DFT results

β-silicon triboride, neutral vacant Si site, Wyckoff site 8h, x = 0, y = 0.15, z = 0.0, silicon-rich growth; r²SCAN; change in net magnetic moment 0.0 Bohr magnetons
PZT 50/50 (P4mm), neutral vacant Ti site, Ti-rich limit; r²SCAN; change in net magnetic moment 2 Bohr magnetons